Computed values

NiP$_8$ (Cm) was studied in r2SCAN+rVV10, where its unit-cell volume (Z = 2) equals 314.3 Å³.

SnCuSc (P6$_3$mc) was studied in HSE06, where its unit-cell volume (Z = 2) equals 115.1 Å³.